Computed values

crystal; symmetry; theory; remark; result
Cs2Ni3S4; Fmmm; r²SCAN shifted to the HSE06 gap; -; "refractive index at long wavelengths 2.34; electronic permittivity 5.46; refractive index at 589 nm 2.53; birefringence at long wavelengths 0.187; birefringence at 589 nm 0.219; onset of direct absorption at 1 per μm 2.83 eV"
CoFeP2O7; P1; r²SCAN+U; "has imaginary modes; without LO-TO splitting"; highest zone-center phonon 1118 cm-1